r2SCAN gives MgMn₅Rh₆ (No. 71) a largest on-site spin moment (sphere-integrated) of 3.86 μB.
r2SCAN+rVV10 gives InSnBr₂Cl (No. 44) a number of electrons in occupied 5s states per In atom of 1.4, a centroid of the occupied In 5s PDOS (E_VBM = 0) of -4.08 eV, a number of electrons in occupied 5p states per In atom of 1.2, a number of electrons in occupied 5s states per Sn atom of 1.9, a centroid of the occupied Sn 5s PDOS (E_VBM = 0) of -5.82 eV and a number of electrons in occupied 5p states per Sn atom of 1.6.
r2SCAN predicts that a (001) slab of popovite (Cu₅O₂(AsO₄)₂) has a γ_surf of 0.67 J/m².
r2SCAN+rVV10 gives I4/mmm Mn3Ga(001) on I4/mmm BaO2(001) (remark: this method failed a lab check: work of separation) a work of separation of 3.92 J/m².
r2SCAN gives a neutral vacancy on the O sublattice (V_O) in Ba₂ZrCrO₆ (No. 139) (30-atom supercell) an average displacement of first-nearest-neighbor atoms away from the defect site of 0.147 Å and a max. displacement of host atoms of 0.175 Å.
HSE06 gives an interstitial W atom (Wᵢ) in anatase TiO₂ (No. 141) an E(+4/+3) - E_VBM of 3.24 eV and an E_CBM - E(+4/+3) of 0.43 eV.
PET-OMat-S (machine-learned potential) gives RuPd₃Ni₂Si₃ (No. 38) a ΔHf of -0.57 eV per atom.
r2SCAN gives Ag₄Sn (No. 87) a silver 4d density of states at the Fermi energy per eV per silver atom of 0.045, a tin 5s density of states at the Fermi energy per eV per tin atom of 0.056 and a tin 5p density of states at the Fermi energy per eV per tin atom of 0.57.